compound  space group  case  theory  result  measured
silicon(IV) selenide  P21/c  at 600 kelvin  r2SCAN+rVV10  lattice thermal conductivity 1.2 W/(m K); isotopically pure lattice thermal conductivity 1.3 W/(m K); lattice thermal conductivity in 100 nm grains 1.1 W/(m K); lattice thermal diffusivity 0.82 mm²/s; isochoric heat capacity 1.51 MJ/(m³ K); heat capacity weighted anharmonic linewidth percent of frequency 2.4  -
CaCu3O4  Cmmm  at 300 kelvin  DFT-r2SCAN  lattice thermal conductivity 6.1 W/(m K); isotopically pure lattice thermal conductivity 6.1 W/(m K); lattice thermal conductivity in 100 nm grains 4.9 W/(m K); lattice thermal diffusivity 2.1 mm²/s; isochoric heat capacity 2.83 MJ/(m³ K); heat capacity weighted anharmonic linewidth percent of frequency 4.1  -
InSnTe  R-3m  at 300 kelvin  r2SCAN+rVV10  lattice thermal conductivity 4.4 W/(m K); isotopically pure lattice thermal conductivity 4.5 W/(m K); lattice thermal conductivity in 100 nm grains 2.3 W/(m K); lattice thermal diffusivity 4.0 mm²/s; isochoric heat capacity 1.12 MJ/(m³ K); heat capacity weighted anharmonic linewidth percent of frequency 1.3  -
lead monoxide  Pnma  at 300 kelvin  r2SCAN+rVV10  lattice thermal conductivity (a) 0.91 W/(m K); lattice thermal conductivity (b) 6.0 W/(m K); lattice thermal conductivity (c) 4.2 W/(m K)  PbO (phase not stated): thermal conductivity = 2.77 W/(m K) (ceramic, 310.9 K, bulk density 7.98 g/cm3), thermal conductivity = 2.77 W/(m K) (ceramic, 311 K, bulk density 7.98 g/cm3, not fully dense)
ZnGaAlTeSe3  P1  at 600 kelvin  r2SCAN+rVV10  lattice thermal conductivity (a) 3.4 W/(m K); lattice thermal conductivity (b) 3.3 W/(m K); lattice thermal conductivity (c) 4.2 W/(m K)  -
Er2(SeO3)3  P-1  at 600 K  DFT-r2SCAN  lattice thermal conductivity (a) 1.4 W/(m K); lattice thermal conductivity (b) 1.0 W/(m K); lattice thermal conductivity (c) 1.0 W/(m K)  -
MgHgCd2S4  I-42m  at 300 kelvin  r2SCAN+rVV10  lattice thermal conductivity (a) 2.2 W/(m K); lattice thermal conductivity (b) 2.2 W/(m K); lattice thermal conductivity (c) 1.7 W/(m K)  -
ZrSeS  P3m1  at 600 kelvin  r2SCAN+rVV10  lattice thermal conductivity 4.4 W/(m K); isotopically pure lattice thermal conductivity 4.4 W/(m K); lattice thermal conductivity in 100 nm grains 3.0 W/(m K); lattice thermal diffusivity 2.6 mm²/s; isochoric heat capacity 1.68 MJ/(m³ K); heat capacity weighted anharmonic linewidth percent of frequency 5.4  -